Calculated properties

UNi₁₀Si₂ (P4/nmm) by DFT-r2SCAN → net magnetic moment 0.00 μB per formula unit
Mn21Ga2C6 (C2) by DFT-r2SCAN → net magnetic moment 0.00 μB per formula unit
VPb₂Br₆ (C2/m) by HSE12s (remark: another spin order may be lower) → net magnetic moment 3.00 μB per formula unit
Ti3In2Ga (Cmmm) by DFT-r2SCAN → net magnetic moment 0.00 μB per formula unit
CaBiNiSbO₆ (Pc) by DFT-HSE06 → net magnetic moment 0.00 μB per formula unit
SnV₂S₅Te (P3m1) by rev-vdW-DF2 (remark: another spin order may be lower) → net magnetic moment 1.36 μB per formula unit
KNi₂Ge₂ (I4/mmm) by DFT-r2SCAN → net magnetic moment 0.00 μB per formula unit
Cu₂MnTe₂ (F-43m) by DFT-r2SCAN → net magnetic moment 0.00 μB per formula unit
LaNiGe₂Si (I4mm) by DFT-r2SCAN → net magnetic moment 0.00 μB per formula unit
Cs₂InIO₆ (Fm-3m) by r2SCAN+rVV10 → net magnetic moment 0.00 μB per formula unit
Zr₃AlC₄ (Pm-3m) by DFT-r2SCAN → net magnetic moment 0.00 μB per formula unit
MnOF2 (P4/mmm) by DFT-r2SCAN (remark: another spin order may be lower) → net magnetic moment 3.0 μB per formula unit
MgCu₄O₅ (R3m) by DFT-PBE (remark: another spin order may be lower) → net magnetic moment 0.81 μB per formula unit
Ca₃Al₂As₄ (Pnnm) by r2SCAN+rVV10 → net magnetic moment 0.00 μB per formula unit
Y₄Pd₃Al₁₆ (P4/mmm) by DFT-r2SCAN → net magnetic moment 0.00 μB per formula unit
SrLaNiFeO6 (R3) by DFT-r2SCAN → net magnetic moment 5.0 μB per formula unit